DFT results

N (space group P63/mmc)
functional: HSE06+D3
remark: doubtful: two programs disagree under rVV10
cell volume (4 atoms): 86.61 Å³

CaSrPBr (space group R3m)
functional: HSE
cell volume (hexagonal axes): 357.1 Å³
number of atoms in the cell: 12

Rh5BaSi3 (space group Cmcm)
functional: r²SCAN
cell volume (Z = 4): 610.2 Å³

GeVCSn (space group R3m)
functional: rev-vdW-DF2
cell volume (hexagonal axes, 12 atoms): 214.8 Å³
volume per atom: 17.90 Å³

ordered PtS0.5Se0.75Te0.75 (space group Cm)
functional: r²SCAN+D3(BJ)
cell volume (24 atoms): 519.0 Å³

antifluorite Be2B
functional: HSEsol
cell volume (Z = 4): 94.08 Å³

Pb2BiSbS6 (space group C2/m)
functional: GGA-PBE
cell volume: 530.5 Å³
number of formula units Z: 2

Zn5S4Se (space group Immm)
functional: LDA
cell volume: 318.5 Å³
number of formula units Z: 2

rock salt YN
functional: r²SCAN+rVV10
cell volume (8 atoms): 116.6 Å³

Bi2OS2 (space group Ibam)
functional: r²SCAN+D3(BJ)
cell volume (Z = 4): 432.1 Å³
volume per atom: 21.60 Å³

NaO (space group P42/mmc)
functional: MACE-MPA-0 (machine-learned potential)
cell volume: 68.88 Å³
number of atoms in the cell: 4

Be2PAt (space group I-42d)
functional: PET-MAD-S 1.6+D3(BJ) (machine-learned potential)
cell volume: 323.6 Å³
number of atoms in the cell: 16

CaRhAl (space group Cmcm)
functional: r²SCAN
cell volume: 240.1 Å³
number of atoms in the cell: 12

PtCoRhTa (space group Pmmm)
functional: r²SCAN
cell volume (4 atoms): 56.52 Å³
volume per atom: 14.13 Å³

TaScMg (space group P3m1)
functional: PET-MAD-S 1.6 (machine-learned potential)
cell volume (Z = 1): 62.98 Å³

Al4Ti5Y (space group P4/mmm)
functional: GGA-PBEsol
cell volume: 170.4 Å³
number of atoms in the cell: 10

SnLi8O6 (space group P63cm)
functional: GGA-PBEsol
cell volume: 298.2 Å³
number of atoms in the cell: 30

ordered Ga0.5Al0.5GeTe0.5Se0.5 (space group R3m)
functional: r²SCAN+rVV10
cell volume (hexagonal axes): 466.9 Å³
number of atoms in the cell: 18

Mg5Se2Te3 (space group C2/m)
functional: PET-MAD-S 1.6 (machine-learned potential)
cell volume: 480.1 Å³
number of formula units Z: 2
volume per atom: 24.01 Å³

ThIrIn (space group P-62m)
functional: MACE-MPA-0 (machine-learned potential)
cell volume (Z = 3): 205.8 Å³

ordered Ge0.9Si0.1 (space group I-4m2)
functional: GGA-PBEsol
cell volume (20 atoms): 449.2 Å³

AlCuS2 (space group P63/mmc)
functional: GGA-PBEsol
cell volume (8 atoms): 145.9 Å³
volume per atom: 18.24 Å³

ordered LaGa0.5Al0.5O3 (space group C2/m)
functional: SevenNet-0 (machine-learned potential)
cell volume (20 atoms): 233.1 Å³

CaCo2As2 (space group P4/nmm)
functional: MACE-MPA-0 (machine-learned potential)
cell volume: 160.2 Å³
number of atoms in the cell: 10